Simulation summary

Br5Cl3TaY (P1, triclinic) by PBE+D3(BJ) -> unit cell volume 311.9 Å³, number of formula units Z 1
cubic perovskite NbO3Sr by DFT (PBEsol) -> unit cell volume (5 atoms) 64.60 Å³
Sc3Au2In (P4/mmm) by DFT (PBEsol) -> unit-cell volume 119.1 Å³, number of atoms in the cell 6, volume per atom 19.85 Å³
SSeTa (P3m1, trigonal) by vdW-DF3-opt2 -> unit-cell volume 60.81 Å³, number of formula units Z 1, volume per atom 20.27 Å³